silver gold oxide (AgAu2O4) [I41/a] / DFT-HSE06 / calculated energy band gap: 1.3 eV
AsIn3O8RuSi2Sn3 [R3m] / r²SCANh / formation energy: -1.6 eV per atom
clinopyroxene CaZnGe2O6 [C2/c], (110) surface, ending in GeO2 over O / DFT-r2SCAN / surface energy γ: 0.9 J m-2
Si2CN4(100) on TiAl(101) / r²SCAN+rVV10 (remark: an idealized interface; this method failed its lab check) / inverse interfacial capacitance density including ionic relaxation: -1.7 m²/F / ΔEOT (relaxed ions): -0.6 Å
Fd-3m C(110) on P-3m1 HfS2(0001) / r²SCAN+rVV10 / shortest nearest-neighbor distance across the interface: 1.87 Å
zinc beryllium selenide (ZnBe3Se4) [P-43m], iron incorporated on the zinc sublattice (FeZn), at the chemical potential limit most favorable to the defect / r²SCAN with HSE06 band edges (remark: further charges may be stable) / defect formation energy at the valence band maximum (q = +1): -0.38 eV / defect formation energy at the valence band maximum (q = 0): 0.45 eV / defect formation energy at the valence band maximum (q = -1): 3.04 eV / defect formation energy at the valence band maximum (q = -2): 7.40 eV
ZrPtS3Te [P3m1], +0.5% biaxial strain in the (0001) plane / r²SCAN+rVV10+SOC / calculated lowest direct band-gap energy E_dir: 0.672 eV
calcium magnesium boride (CaMgB14) [Imma], vacancy on the calcium sublattice (VCa) / r²SCAN with HSE06 band edges / number of unpaired electrons per defect of charge +1: 1 / number of unpaired electrons per defect of charge 0: 0.00 / number of unpaired electrons per defect of charge -1: 1 / number of unpaired electrons per defect of charge -2: 0.00